First-principles data

At the r2SCAN+rVV10 level, C2/m TaAs2(20-1) on P42/mnm FeF2(110) shows a shortest distance across of 2.21 Å and an interface dipole of 0.725 eV.

At the GGA-PBEsol level, HfCuGa (P63/mmc) shows a formation energy of -0.41 eV/atom.

At the r²SCAN level, Ca3HfZr2N6 (C2/m, #12) (temp. 600 K) shows a cubic forces at classical thermal displacements percent of harmonic of 16, a four phonon percent of heat carrying phonons scattering of 14 and a tunnelling percent of conductivity of 15.

At the r²SCAN level, YAsO3 (P21/m, #11) shows a formation energy of -2.57 eV/atom.

At the HSE06+SOC level, RhAsTe (P213, #198) shows a undoped Seebeck coefficient (600 K) of 542 μV/K and a undoped Seebeck coefficient (900 K) of 317 μV/K.

At the r²SCAN level, LaNdCu2O4 (P-3m1, #164) (remark: 4f levels left out) shows an energy above hull of 31 meV/atom and a density of 5.57 g/cm³.

At the r2SCAN+rVV10 with HSE06 band edges level, the Sb2Se3 (100)/BaMg2Sb2 (0001) interface shows a valence offset (film less substrate) of -1.12 eV and a conduction offset (film less substrate) of -0.945 eV.

At the GGA-PBEsol level, LuNdO2 (R-3m, #166) (at the lattice parameters of GdNdO2) shows a net magnetic moment of 0.97 μB/atom.

According to r²SCAN, Ti3WN4 (Pm-3m, #221) has a reflectance (450 nm) of 65 %, a reflectance (550 nm) of 83 %, a reflectance (633 nm) of 90 % and a reflectance (650 nm) of 90 %.

According to r²SCAN, Ca2Cu2Si3 (Cmcm) has a unscreened plasma energy of free electrons of 3.68 eV, a least unscreened plasma energy over polarisations of 2.86 eV, a lowest plasmon of 15.12 eV, a sunlight absorbed by an opaque piece of 53 %, a daylight through a 10 nm film of 31 % and a width of hyperbolic range of 0.00 eV.

At the r²SCAN level, a (10-11)-oriented CaAuAs surface (P63/mmc, #194) (half a plane of Ca termination above Au) shows a surface energy of 0.70 J/m2.

According to r2SCAN+U+rVV10, RbCoBr2F (P21/m) has a hole mass (along b) of 4.4 m_e and a hole mass (along c) of 13 m_e.

At the HSE level, the Cu_{Ga}-C_{As} associate in zinc-blende GaAs (F-43m, #216) (remark: shallow levels aren't counted) shows a lowest stable charge of -3 e.

At the r2SCAN+rVV10 level, La4ZrN4 (R-3m, #166) shows a field gradient Vzz (Zr) of 3.91 ×10²¹ V/m², a field gradient's asymmetry (Zr) of 0.00, a quadrupole coupling size (Zr) of 16.6 MHz and a highest NQR line (Zr) of 4.99 MHz.

According to PET-MAD-S 1.6 (machine-learned potential), Ru2Al3 (I4/mmm) (+1.12% shear strain between [100] and [001]) has a lowest optical phonon at the zone centre (negative if imaginary) of 151.3 cm⁻¹.

According to r2SCAN with HSE06 band edges, the point defect v_{Al} in CaAl2SiO6 (Cc, #9) (Wyckoff site 4a, (x, y, z) = (0.01, 0.41, 0.52), atomic chemical potentials minimizing the defect formation energy) has a formation energy with Fermi level at valence band top (charge +1) of 4.50 eV, a formation energy with Fermi level at valence band top (charge -2) of 9.32 eV and a formation energy with Fermi level at valence band top (charge -3) of 12.79 eV.

According to r²SCAN, a (112)-oriented HfZr3O8 surface (I-42m, #121) (2 O termination above 2 O and HfZr3, from the bulk band edges) has a surface ionization energy of 7.53 eV.

At the GGA-PBEsol level, the point defect Ir_{Al} in chalcopyrite CuAlS2 (1 out of 8) shows a net spin moment of the cell of 2 μB and a largest spin moment on one atom of 0.742 μB.

At the r²SCAN level, the (001) surface of scheelite SrWO4 (I41/a) (ending in 2 O over SrW) shows an outer atoms move out from slab middle (O) of -0.08 Å.

According to r²SCAN, Ba3InGe (C2/m) has a mean Bader charge (Ba) of 1.05 e, a mean Bader charge (In) of -1.51 e and a mean Bader charge (Ge) of -1.63 e.

According to r²SCAN, Hf2Ta4Rh5Ir2Sb7 (P1, #1) has a density of 11.34 g/cm³, an energy above competing phases of 1 meV/atom and a cohesive energy of 5.89 eV/atom.

At the PET-MAD-S 1.6 (machine-learned potential) level, YZrPSe (R3m, #160) shows a lowest optical phonon at the zone centre (negative if imaginary) of 144.9 cm⁻¹.

At the HSE level, Ag2AuF (R3m, #160) shows a calculated band gap with spin-orbit coupling of 0.00 eV.

At the r²SCAN level, CdFe2Te4 (Pc, #7) shows a formation energy of -0.15 eV/atom.